- NiNbZrP [P2_1/m]: r2SCAN meta-GGA states at the Fermi level 0.68 per eV per atom
- LaTiF7 [P21/c]: r2SCAN meta-GGA strongest infrared line 542 cm-1, strongest infrared line's intensity 1089 km/mol, total infrared intensity 4665 km/mol, highest polar longitudinal frequency 699 cm-1
- Cu4FeS4 [I-42m]: MACE-MPA-0 (machine-learned potential) volume 16.7 Å³ per atom
- MgYO [Cmce]: r2SCAN meta-GGA elastic constant (C44) 46.8 GPa, elastic constant (C55) 7.8 GPa, elastic constant (C66) 7.2 GPa
- YNiGe3 [Cmmm]: r2SCAN meta-GGA rms displacement at 298 K (Ge, a) 0.088 Å, rms displacement at 298 K (Ge, b) 0.068 Å, rms displacement at 298 K (Ge, c) 0.098 Å
- PuFr2O5 [P4/mmm]: HSE06 hybrid DFT calculated band gap 2.20 eV
- Li10N3At [P-6m2]: r2SCAN+SOC valence spin splitting 10 meV, conduction spin splitting 0.00 meV
- Zr3Rb4Te16 [C2/c]: HSE06 hybrid DFT calculated band gap 1.52 eV
- Bi2Y2O [C2/m]: r2SCAN+rVV10 elastic constant (C46) -4.8 GPa
- CaBiO3 [R3]: r2SCAN meta-GGA strongest infrared line 241 cm-1, strongest infrared line's intensity 849 km/mol, total infrared intensity 4030 km/mol, highest polar longitudinal frequency 594 cm-1
- CsAuSi2Cl6 [Pa-3], (100) surface: r2SCAN meta-GGA surface energy 0.06 J/m²
- Co2PuBr8 [C2/m]: HSE06 hybrid DFT sizes of the largest moments within atomic spheres (Pu) 4.14 μB, sizes of the largest moments within atomic spheres (Co) 2.58 μB
- MoNa2Br6 [R-3]: r2SCAN+U+rVV10 magnetic moment 0.22 μB per atom
- Co3Na3Ge4O14 [Cm]: r2SCAN meta-GGA calculated band gap 2.32 eV
- L12 CdPt3, +0.8% biaxial strain in the (001) plane: HSE06 hybrid DFT (remark: without LO-TO splitting) highest zone-center phonon 191 cm⁻¹
- In2NiRh [P4/mmm]: DFT (PBEsol) volume 15.7 Å³ per atom